| crystal | space group | system | functional | remark | result |
|---|---|---|---|---|---|
| BaZnGeO4 | P63 | - | DFT-HSE06 | - | calculated band gap Eg 4.81 eV |
| LaMgNiIn3 | Pmma | - | DFT-r2SCAN | - | Mg quadrupolar coupling constant CQ (absolute value) 10.0 MHz; highest zero-field quadrupole resonance frequency of the Mg nuclei 3.01 MHz; Vzz at the Ni nucleus -0.97 ×10²¹ V/m²; quadrupole asymmetry parameter for nickel 0.01; Ni quadrupolar coupling constant CQ (absolute value) 3.79 MHz; highest zero-field quadrupole resonance frequency of the Ni nuclei 1.90 MHz |
| Ac₃O₄ | #162 | - | DFT-r2SCAN | - | shear modulus G 31 GPa; tensile modulus 84 GPa |
| SnTcF₆ | #148 | - | DFT-r2SCAN | - | me* in the ab plane 24 m_0 |
| amorphous Al-N (50 at.% N, balance Al) | - | substitutional Gd impurity at the Al site (Gd_{Al}), site-averaged | DFT-HSE06 | this method failed its lab check in oxides; a learned potential made the glass; the carrier often lies away from the defect | ε(+1/0) − Ev 0.41 eV; donor ionization energy (+1/0) 3.11 eV; acceptor ionization energy (0/-1) 3.33 eV; Ec − ε(0/-1) 0.19 eV |
| Sn₃SbF₉ | #57 | - | DFT-r2SCAN | - | heat of formation -2.43 eV atom⁻¹ |
| CdMnCr₄Se₈ | #216 | - | mBEEF | - | max. atomic spin moment ms 4.398 Bohr magnetons |
| interface between Mo(110) and LaScO₃(100) | - | - | r2SCAN+rVV10 | this method failed a lab check: a work of adhesion's change between two substrates | work of separation 1.98 J m-2; work of adhesion (lesser of the work of separation and twice the metal surface energy) 1.98 J m-2; equilibrium wetting angle θeq 114 deg |